First-principles data

We ran r²SCAN on GeAs2O7 in P-1 and found that its phonon free energy at 50 K is 82 meV per atom, its phonon free energy at 100 K is 81 meV per atom, its phonon free energy at 200 K is 73 meV per atom, its phonon free energy at 298 K is 59 meV per atom, its phonon free energy at 600 K is -16 meV per atom and its phonon free energy at 1000 K is -170 meV per atom.
We ran PBEsol on TiWPtAl3 in Amm2 ([010] axis strained uniaxially by -2%) and found that its atomic volume is 14.8 Å3/atom.
When C17H12MnNO4 in P-1 is calculated with r2SCAN+rVV10, the number of electrons in occupied 2p states per C atom is 2.7, the C 2p-band center vs. VBM (occupied states) is -5.15 eV, the number of electrons in occupied 2p states per O atom is 4.5 and the O 2p-band center vs. VBM (occupied states) is -5.94 eV.
We ran PBEsol, for the best-conducting or the mean polarisation on U2Cr2C3 in C2/m (wavelength: 633, thickness: 10) (remark: above a zero of ε1 at 0.40 eV that is too damped to count) and found that its Epl of the lowest plasmon mode (best-conducting or average polarization) is 16.72 eV.
We ran r2SCAN+U on the (01-12) surface of LiNbO3-type FeScO3 in R3c and found that its surface energy per unit area is 1.32 J m⁻².
When the Hf2TiN2(010) surface in C2/m is calculated with r²SCAN, the work function is 3.39 eV.
We ran r2SCAN+rVV10 with HSE06 band edges on Li on Cd's site in Cd2GeSiAs4 in I-4 (site 2c at 0 0.5 0.25) and found that its transition level ε(0/-) measured from the VBM is 0.02 eV and its transition level ε(0/-) measured down from the CBM is 0.99 eV.
When Mg16InAl12 in I-43m is calculated with r²SCAN, the plasma frequency ωp is 4.34 eV, the Fermi velocity vF (rms) is 6.98 ×10⁵ m/s and the ρλ is 20.2 ×10⁻¹⁶ Ω m².